DFT results

NaN3 in R-3m, -0.8% biaxial strain in the (0001) plane / HSE06@PBE / theoretical energy band gap 5.25 eV
Lu2Ni2Bi intermetallic in Cmmm / DFT (r2SCAN) / density 11.30 g/cc / E_hull (compound itself excluded from the hull) 75 meV/atom / E_coh 4.62 eV per atom / DOS at E_F 0.46 per eV per atom
Ca2BeReN4 (calcium beryllium rhenium nitride) in I-4 / r2SCAN+rVV10 / volume per atom 12.5 A^3/atom
Ta2WRu in Fm-3m / DFT (r2SCAN) / mean absorption cross section per unit volume of a small sphere in water at wavelengths from 700 to 1350 nm 2.5 μm² per μm³ / mean absorption cross section per unit volume of a small sphere in water at wavelengths from 400 to 700 nm 8.1 μm² per μm³
InAl2As3 in Imm2 / r2SCAN+rVV10 / theoretical energy band gap 1.64 eV
Na3VS4 (sodium vanadium sulfide) in I-43m / r2SCAN+rVV10 / density 2.43 g/cc / E_hull (compound itself excluded from the hull) 31 meV/atom / E_coh 3.79 eV per atom
ferroelectric LiNbO3 in R3c / DFT (r2SCAN) / net magnetic moment μ 0.00 Bohr magnetons per atom
Sc2InAlN4 (scandium indium aluminum nitride) in Cmmm / PET-OMat-S (machine-learned potential) / E_form -1.12 eV per atom